{"compound": "tetragonal Au2MnSc", "space_group": "No. 123", "method": "MS1", "remark": "not the ground state", "volume [Å³ per atom]": 18}
{"compound": "rhombohedral B4In3N4P3", "space_group": "No. 160", "method": "MS-B86bl", "remark": "doubtful: it includes the strain energy of another functional's geometry", "energy of formation [eV per atom]": 0.3}
{"compound": "RbTl2ClF2", "space_group": "P21/m", "method": "r²SCAN+rVV10", "energy above hull [meV/atom]": 42, "cohesive energy [eV/atom]": 3.41, "density [g/cm³]": 6.06, "formation energy with spin-orbit coupling [eV/atom]": -1.926}
{"compound": "cubic Mg3Ni2Sn", "space_group": "No. 227", "method": "DFT-r2SCAN", "remark": "metallic, and in good metals electrons carry most of the heat", "bulk over shear modulus": 1.95, "longitudinal sound speed [km/s]": 5.33, "transverse sound speed [km/s]": 2.94, "mean sound speed [km/s]": 3.28, "Debye temperature [K]": 380, "minimum lattice thermal conductivity [W/(m K)]": 0.95}
{"compound": "monoclinic GdGeKS4 (10-1)", "space_group": "No. 4", "system": "Gd-terminated, with S beneath, from the bulk band edges", "method": "DFT-HSE06", "surface electron affinity [eV]": 2.4}
{"compound": "orthorhombic Al4InSb5", "space_group": "No. 44", "system": "(001)-plane biaxial strain: +3%, cell clamped out of plane", "method": "DFT-HSE06", "computed band gap [eV]": 1.2}
{"compound": "trigonal PtS2SnTe2", "space_group": "No. 156", "method": "DFT (LDA)", "density of states within about 0.4 eV of the Fermi level [states/eV per atom]": 0.311}
{"compound": "infinite-layer FeO2Sr", "method": "r²SCAN + spin-orbit coupling", "orbital moments (spins along c, Fe) [μB]": 0.011, "orbital moments (spins along a, Fe) [μB]": 0.042}
{"compound": "Ti3MnZn2C", "space_group": "Fd-3m", "method": "DFT-r2SCAN", "volume [Å³ per atom]": 14}
{"compound": "rhombohedral InK4Np3Se8", "space_group": "No. 166", "method": "r²SCAN+rVV10", "energy of formation [eV per atom]": -1.6}
{"compound": "orthorhombic Ga2LaY", "space_group": "No. 38", "method": "DFT-r2SCAN", "interband ε2 (3 eV)": 12, "interband ε2 (5 eV)": 9.4}
{"compound": "orthorhombic IrNb3Ru2", "space_group": "No. 65", "system": "99Ru Mössbauer resonance", "method": "DFT-r2SCAN", "mean isomer shift against Ru metal [mm/s]": 0.06}